Calculated properties

At the DFT (r2SCAN) level, MgPd9Cu2 (P4/mmm) shows a unit-cell volume (Z = 1) of 173.6 Å³.

According to r²SCAN+rVV10, GeBi2Te4 (R-3m, #166) has a unit-cell volume (hexagonal axes) of 683.2 Å³ and a number of formula units Z of 3.

At the DFT-LDA level, Ba6IrO (barium iridium oxide) (P-31m, #162) shows a cell volume V (Z = 1) of 317.0 Å³ and a volume per atom of 39.63 Å³.

At the DFT (PBE) level, InAl2P3 (indium aluminum phosphide) (P3m1, #156) shows a cell volume (6 atoms) of 136.1 Å³ and a volume per atom of 22.68 Å³.

According to DFT (PBEsol), the Pd-Ag-Sn compound Pd4Ag3Sn2 (C2/m, #12) has a cell volume V (Z = 2) of 295.1 Å³.

According to r²SCAN+rVV10, ScCoBC (Pmc21, #26) has a volume of the conventional unit cell of 262.6 Å³, a number of atoms in the cell of 24 and a volume per atom of 10.94 Å³.

According to DFT-LDA, the Nb-Os-Bi compound NbOsBi (F-43m, #216) has a unit cell volume (Z = 4) of 243.5 Å³.

At the DFT (PBEsol) level, NbAu6Ag (C2/m) shows a unit cell volume (16 atoms) of 273.8 Å³.